Simulation summary

* BiF6OTa (P2_1): r2SCAN meta-GGA unit cell volume 288.4 Å³, number of formula units Z 2
* AuZn3 (P6_3/mmc): HSE12s volume of the conventional unit cell 123.3 Å³, number of atoms in the cell 8
* ordered In0.5Ga0.5Te (Cm): DFT-LDA unit cell volume 447.9 Å³, number of atoms in the cell 16
* Al4GaN5 (Immm): r2SCAN meta-GGA volume of the conventional unit cell 169.2 Å³, number of formula units Z 2
* AuIn3N4Sr4 (I4mm): r2SCAN meta-GGA conventional cell volume 483.3 Å³, number of formula units Z 2, volume per atom 20.14 Å³
* WNbS2Se2 (P3m1): PBE+D3(BJ) unit-cell volume 115.5 Å³, number of atoms in the cell 6
* Pt4S2SeTe5 (P3m1): DFT-LDA unit cell volume 264.8 Å³, number of atoms in the cell 12, volume per atom 22.07 Å³
* AuGa3Sc2 (P3m1): PET-MAD-S 1.6 (machine-learned potential) unit cell volume 109.8 Å³, number of formula units Z 1
* STe3Zn4 (Cm): GGA-PBEsol conventional cell volume 410.3 Å³, number of formula units Z 2
* Ir2Sn (Pnma): SevenNet-0 (machine-learned potential) unit cell volume 197.4 Å³, number of atoms in the cell 12
* Y3Sc6Tl2PbC3 (P-3m1): r2SCAN meta-GGA unit-cell volume 305.9 Å³, number of formula units Z 1
* P6PtSr (C2/m): GGA-PBEsol unit cell volume 333.2 Å³, number of formula units Z 2
* Ba3NSb (Cmcm): r2SCAN meta-GGA unit cell volume 719.0 Å³, number of atoms in the cell 20
* BiFePbSr (I4/mmm): DFT-LDA (remark: not the ground state) volume of the conventional unit cell (16 atoms) 413.2 Å³, volume per atom 25.83 Å³
* Ca4HIN2 (R-3m): PET-OMat-S (machine-learned potential) unit cell volume (hexagonal axes, 24 atoms) 471.2 Å³, volume per atom 19.63 Å³
* Au2BaSe2 (I4/mmm): r2SCAN meta-GGA cell volume V (Z = 2) 248.4 Å³, volume per atom 24.84 Å³